Simulation summary

Zn0.756Sn0.244S [F-43m], random alloy / DFT-r2SCAN (remark: The cell didn't keep the structure that is given, since its atoms moved up to 1.7 Å from their sites, so its values are those of a distorted form) / mean lengths of the given structures bonds (Zn–S) 2.36 Å / mean lengths of the given structures bonds (Sn–S) 2.77 Å
Ta2BAs [P63/mmc] / DFT-r2SCAN / resistivity times mean free path along worst axis 29.7 ×10⁻¹⁶ Ω m²
NaPb2ScO6 [R3] / DFT-r2SCAN / electron density of states mass 0.43 m_e / effective density of conduction states at 300 K 7e+18 per cm³ / distance to the next conduction band 3.00 eV / hole mass 6.0 m_e / hole density of states mass 16 m_e / effective density of valence states at 300 K 1.7e+21 per cm³
ScCo4Sn2Ge4 [I-42m] / DFT-PBEsol / density of states within about 0.4 eV of the Fermi level 0.543 states/eV per atom
Na3POS3 [Cmc21] / DFT-r2SCAN / electronic permittivity 3.30 / ionic permittivity 4.50 / refractive index 1.82 / birefringence 0.164 / reflectance below the gap 0.084 / electronic polarisability 16.8 Å³ per formula unit
Fe2PdPt9 [P4/mmm] / DFT-r2SCAN / magnetisation 0.66 T / spin polarisation at Fermi level -2 %
Hf2ZrIr [Cmcm] / DFT-r2SCAN / formation energy -0.54 eV per atom
Ba3Mn2MoO9 [P-3m1] / r²SCAN+U / electrons per atom (filled shells, Ba 5p) 5.9 / band centre from the Fermi level (filled shells, Ba 5p) -11.34 eV / electrons per atom (filled shells, Mn 3d) 5.0 / band centre from the Fermi level (filled shells, Mn 3d) -3.77 eV / electrons per atom (filled shells, Mo 4d) 3.4 / band centre from the Fermi level (filled shells, Mo 4d) -5.41 eV
La3Al5O12 garnet / DFT-r2SCAN / lattice thermal conductivity along a at 300 K by the Boltzmann equation in r2SCAN 7.77 W/(m K) / lattice thermal conductivity along b at 300 K by the Boltzmann equation in r2SCAN 7.77 W/(m K) / lattice thermal conductivity along c at 300 K by the Boltzmann equation in r2SCAN 7.77 W/(m K) / free path beyond which half of the heat is carried at 300 K by the Boltzmann equation in r2SCAN 183.0 nm / mean lattice thermal conductivity with one isotope of each element at 300 K by the Boltzmann equation in r2SCAN 8.05 W/(m K) / share of the heat-carrying phonons' scattering that is by four-phonon collisions at 300 K by the Boltzmann equation in r2SCAN 2.5 %
Ag2CdGeTe2Se2 [C2], In on Cd's site / DD-RSH-CAM / transition level above valence band (+1/0) 1.00 eV / transition level below conduction band (+1/0) 0.01 eV
YbAl2S4 [Cccm], at 300 K / DFT-r2SCAN / frequency below which heat is carried in 100 nm grains (50%) 137 cm-1 / frequency below which heat is carried in 100 nm grains (90%) 321 cm-1
cubic LaSn3(111) grown on cubic CeO2(111) / r²SCAN+rVV10 / shortest distance across 2.16 Å / interface dipole -0.69 eV
Cs8HgTl4In6 [R3c] / r²SCAN+rVV10 / shear modulus 7 GPa / Young's modulus 17 GPa
PtNi5Ga2 [I4/mmm], neutral Ni vacancy (V_Ni) (next to 4 Ga, 6 Ni and 2 Pt), 32 atoms per supercell / DFT-r2SCAN / mean outward shift of the defect site's first shell of neighbours -0.017 Å / largest shift of a host atom 0.058 Å
AgSc6S4 [Cmcm] / DFT-r2SCAN / unscreened plasma energy of free electrons 2.64 eV / least unscreened plasma energy over polarisations 1.85 eV / lowest plasmon 12.35 eV / plasmonic quality −ε1/ε2 at 633 nm 0.46 / sunlight absorbed by an opaque piece 45 % / daylight through a 10 nm film 47 %
LaZnZr2N4 [Cmcm] / DFT-r2SCAN / interband ε2 (0.5 eV) 1.5 / interband ε2 (0.75 eV) 2.7 / interband ε2 (1 eV) 3.8 / interband ε2 (1.25 eV) 7.8 / interband ε2 (1.5 eV) 8.2 / interband ε2 (2 eV) 3.5